First-principles data

r²SCAN gives ScZrS3 (space group P-6c2) a calculated band-gap energy of 0.00 eV.
r²SCAN predicts that tetragonal Pt6PdCr (space group P4/mmm) has an average Bader volume of Cr of 9.2 Å³, an average Bader volume of Pd of 13.7 Å³ and an average Bader volume of Pt of 16.1 Å³.
r2SCAN+rVV10 gives triclinic C12H24CuN10O8 (space group P-1) a N 2p orbital occupancy per atom of 3.3, a N 2p-band center vs. VBM (occupied states) of -4.34 eV, a H 1s orbital occupancy per atom of 0.5 and a H 1s-band center vs. VBM (occupied states) of -6.81 eV.
r²SCAN gives Ti6Ni7Zn16 (space group Fm-3m) a modulus of rigidity (G) of 53.5 GPa, an elastic modulus of 142 GPa, a Poisson's ratio (μ) of 0.33, a mass density of 7.36 g/cm³, a bulk modulus of 136 GPa and a universal anisotropy factor A_U of 1.3.
r²SCAN gives rhombohedral IrNaCs3O6 (space group R-3c) a spacing between the uppermost valence band and the next one of like spin of 0.69 eV.
HSE gives substitutional Tl on the In site in glassy indium-gallium-zinc-oxygen (14.3 at.% In, 14.3 at.% Ga, 14.3 at.% Zn and 57.1 at.% O) (site average) (remark: this method failed its lab check; a learned potential made the glass; often metastable) a transition level ε(0/1-) measured from the VBM of 3.07 eV, a transition level ε(0/1-) measured down from the CBM of -0.37 eV, a transition level ε(1-/2-) measured from the VBM of 2.55 eV, a transition level ε(1-/2-) measured down from the CBM of 0.14 eV, a transition level ε(0/2-) measured from the VBM of 2.81 eV and a transition level ε(0/2-) measured down from the CBM of -0.12 eV.
r²SCAN gives Mn6GeSi (space group P4/mmm) a modulus of rigidity (G) of 93 GPa and an elastic modulus of 227 GPa.
r2SCAN+rVV10 predicts that amorphous Ta60La24Al16 oxide (remark: a learned potential made the glass; this method failed its lab check; its conductivities tend to be low) has a vibrational thermal conductivity at 600 K in the Allen–Feldman model of 0.828 W/mK.
r2SCAN+U predicts that rhombohedral Ni3SiO5 (space group R-3) has a magnetic moment per atom of 0.00 μB per atom.
HSE gives trigonal Nb2Ca4O9 (space group P-3c1) a calculated band-gap energy of 5.65 eV.
GGA-PBEsol gives PbFCl-type LaSeF a ΔE_f of -3.03 eV atom⁻¹.
r²SCAN predicts that hexagonal Ti4SiPN2 (space group P-6m2) has a d_NN(Ti–N) of 2.10 Å, a d_NN(Ti–P) of 2.48 Å and a d_NN(Ti–Si) of 2.66 Å.
r2SCAN with spin–orbit coupling gives monoclinic HgCu2GeTeSe3 (space group Cm) (remark: The undoped crystal's own electrons and holes change the coefficient by 10 μV/K or more up to 10¹⁹ per cm³ at 300 K, up to 10²⁰ at 600 K and up to 10²⁰ at 900 K, and the second set's often at heavier doping and lower temperature too. Those values, of which some even have their sign reversed, hang on the overlap, and on giving electrons and holes the same relaxation time. r2SCAN can close a real gap. HSE06 gives these bands a gap of 0.38 eV) an intrinsic conductivity per unit relaxation time (σ/τ) at T = 300 K of 1.5 ×10¹⁸ per Ω m s, an intrinsic conductivity per unit relaxation time (σ/τ) at T = 600 K of 3.6 ×10¹⁸ per Ω m s and an intrinsic conductivity per unit relaxation time (σ/τ) at T = 900 K of 6.6 ×10¹⁸ per Ω m s.
r²SCAN gives LaSi2P6 (space group Cmc21) an electron effective mass of 1.20 m₀.
r²SCAN predicts that NiAuSn4 (space group P21/c) has a Ni-site V_zz of -1.15 ×10²¹ V/m², an asymmetry parameter of the electric field gradient at Ni of 0.36, a Ni quadrupolar coupling constant C_Q (absolute value) of 4.49 MHz and a highest-frequency Ni NQR line of 2.29 MHz.
r²SCAN predicts that La3MnWO6S3 (space group P63/m) has an average Bader volume of La of 18.1 Å³, an average Bader volume of Mn of 9.1 Å³, an average Bader volume of W of 9.2 Å³, an average Bader volume of O of 12.4 Å³ and an average Bader volume of S of 22.8 Å³.